{"formula": "TaS2F", "sg": "Imma", "xc": "SevenNet-0 (machine-learned potential)", "Hill-averaged shear modulus GH [GPa]": 42.12, "E_Hill [GPa]": 108.9, "polycrystalline Poisson's ratio ν (Hill average)": 0.293, "longitudinal sound velocity vl (polycrystalline) [km s⁻¹]": 5.576, "speed of sound (shear waves, polycrystal) [km s⁻¹]": 3.018, "Debye characteristic temperature from elastic data [K]": 349.1}
{"formula": "Hg3CdS2Te2", "sg": "R3m", "xc": "DFT-PBEsol", "Hill-averaged shear modulus GH [GPa]": 13.88, "E_Hill [GPa]": 37.96, "elastic stiffness constant C11 [GPa]": 70.06, "elastic stiffness constant C12 [GPa]": 36.91, "elastic stiffness constant C13 [GPa]": 33.74, "elastic stiffness constant C33 [GPa]": 79.38}
{"formula": "RhNa2O2F", "sg": "P-3m1", "xc": "PET-OMat-S (machine-learned potential)", "Hill-averaged shear modulus GH [GPa]": 54.96, "E_Hill [GPa]": 137.6, "elastic stiffness constant C11 [GPa]": 199.7, "elastic stiffness constant C12 [GPa]": 59.14, "elastic stiffness constant C13 [GPa]": 49.22, "elastic stiffness constant C33 [GPa]": 135.5}
{"formula": "layered perovskite potassium tetrafluoromanganate(II)", "xc": "DFT-PBEsol", "Hill-averaged shear modulus GH [GPa]": 20.33, "E_Hill [GPa]": 53.42, "elastic stiffness constant C11 [GPa]": 86.55, "elastic stiffness constant C12 [GPa]": 22.85, "elastic stiffness constant C13 [GPa]": 31.63, "elastic stiffness constant C33 [GPa]": 84.43}